First-principles data

| compound | symmetry | case | theory | remark | calculated maximum bandgap in the neighbourhood of the Fermi energy [eV] | calculated gap between the highest occupied and lowest unoccupied levels [eV] | expt. |
|---|---|---|---|---|---|---|---|
| NiAs-type MgSe | - | neutral magnesium vacancy, supercell of 36 atoms | DFT-r2SCAN | doubtful: the moment doesn't fit the electron count, so bands are partly filled on this k-mesh | 2.987 | 0.000 | undoped MgSe (zincblende, F-43m): band gap 4.0 eV |
| Cd2ZnS2Te | P3m1 | neutral Te-on-Cd antisite (site 1 of 4), 36-atom cell | DFT-r2SCAN | - | 0.955 | 0.955 | - |
| Sc3AuO6 | P-1 | neutral O vacancy (next to 4 Sc), 30-atom cell | DD-RSH-CAM | - | 3.541 | 3.541 | - |
| InBa<sub>3</sub>Se<sub>4</sub>Cl | I4/mcm, #140 | neutral barium vacancy (9-fold site), supercell of 36 atoms | r2SCAN+rVV10 | doubtful: the moment doesn't fit the electron count, so bands are partly filled on this k-mesh | 2.813 | 0.000 | - |
| scheelite-type BaWO4 | I41/a | Cu substituting for W, 1 in 4 | vdW-DF2 | - | 3.768 | 0.049 | - |
| Ga<sub>6</sub>P<sub>3</sub>As<sub>2</sub>Sb | Cm, #8 | neutral gallium vacancy (site 5 of 6), supercell of 36 atoms | DFT-HSE06 | - | 0.940 | 0.000 | - |
| Bi<sub>2</sub>Sr<sub>2</sub>O<sub>2</sub>Te<sub>3</sub> | C2/m, #12 | - | DFT-HSE06 | - | 1.330 | 1.330 | - |
| Ga3P2As | Pmn21 | neutral P interstitial, 24-atom cell | DFT-HSE06 | - | 0.746 | 0.000 | - |
| In3Ga5P2As6 | P1 | Be substituting for Ga (site 1 of 5), 1 in 10 | r2SCAN+rVV10 | - | 0.705 | 0.000 | - |
| CdSn2S3 | Imm2 | - | DFT-HSE06 | - | 0.850 | 0.850 | - |
| Ga3AlSiO8 | Cm | S substituting for O (site 2 of 8), 1 in 16 | DFT-HSE06 | - | 3.936 | 3.936 | - |
| Zn<sub>5</sub>Cd<sub>3</sub>S<sub>5</sub>Se<sub>3</sub> | Cm, #8 | neutral cadmium-on-zinc antisite (site 3 of 5), supercell of 32 atoms | DFT-HSE06 | - | 2.276 | 2.276 | - |